Within r2SCAN, strontium pyroborate (space group P2₁/c) is found to have a specific heat at constant volume at 298 K of 0.538 J/(g K).